r²SCAN run on Cr₂Rh₃Ir₄ (C2/m, no. 12) finished: Fermi-level density of states g(EF) in the presence of SOC = 0.90 per eV per atom, cohesive energy including spin-orbit coupling = 5.52 eV/atom
r²SCAN run on ordered Hf₀.₇₅Ti₀.₂₅Pd₃ (P4/mmm, no. 123) finished: Fermi-level density of states g(EF) in the presence of SOC = 0.15 per eV per atom
r²SCAN run on Ti₃TaAl₂ (P3̄m1, no. 164) finished: Fermi-level density of states g(EF) in the presence of SOC = 1.03 per eV per atom, cohesive energy including spin-orbit coupling = 5.12 eV/atom
r²SCAN run on Ti₄SnBiN₂ (P6̄m2, no. 187) finished: Fermi-level density of states g(EF) in the presence of SOC = 0.62 per eV per atom
r2SCAN+rVV10 run on CsNp2Se6 (C2/m) finished: Fermi-level density of states g(EF) in the presence of SOC = 0.40 per eV per atom
r²SCAN run on Nb₂VSn (Ama2, no. 40) finished: Fermi-level density of states g(EF) in the presence of SOC = 0.94 per eV per atom
r²SCAN run on Ta₄Rh₃Pd₉ (P6̄m2, no. 187) finished: Fermi-level density of states g(EF) in the presence of SOC = 0.28 per eV per atom
r²SCAN run on FeNiPt₆ (P4/mmm, no. 123) finished: Fermi-level density of states g(EF) in the presence of SOC = 0.98 per eV per atom, cohesive energy including spin-orbit coupling = 5.19 eV/atom
r²SCAN run on tetragonal Sr₂CoOsO₆ finished: Fermi-level density of states g(EF) in the presence of SOC = 0.20 per eV per atom
r²SCAN run on RhInSb (F4̄3m, no. 216) finished: Fermi-level density of states g(EF) in the presence of SOC = 0.39 per eV per atom
r²SCAN run on Ca₂Pt₃GaSi₄ (P4̄m2, no. 115) finished: Fermi-level density of states g(EF) in the presence of SOC = 0.36 per eV per atom
r²SCAN run on La₂NiPt₃Al₄ (P4̄m2, no. 115) finished: Fermi-level density of states g(EF) in the presence of SOC = 0.69 per eV per atom, cohesive energy including spin-orbit coupling = 5.25 eV/atom
r²SCAN run on Ba₂Pd₃PtIn₄ (P4̄m2, no. 115) finished: Fermi-level density of states g(EF) in the presence of SOC = 0.54 per eV per atom
r2SCAN+rVV10 run on SnSe₃ (P2₁/m, no. 11) finished: Fermi-level density of states g(EF) in the presence of SOC = 0.15 per eV per atom